Calculated properties

Calculations on the Ac5Rh2 (100) surface in C2/c with r2SCAN yield a specific surface energy of 0.68 J/m2.
Calculations on the Cr3Rh (110) surface in Pm-3n (terminated by a half-occupied layer of Rh over Cr) with r2SCAN yield a specific surface energy of 2.23 J/m2.
With WC, we obtain for the GaAl2AsSb2 (010) surface in Cm (6.4 Å film) (remark: doubtful: it includes the strain energy of another functional's geometry) a specific surface energy of 0.67 J/m2.
Calculations on the (110) surface of CaB6 in Pm-3m with PBEsol yield a specific surface energy of 2.38 J/m2.